Computed values

According to r²SCAN+rVV10, C14H24Cl12MnN8Nb6 (Fm-3m) has a saturation magnetization of 0.064 T.
According to r²SCAN+U, Y2ZnMnO6 (P21/c) has a saturation magnetization of 0.32 T.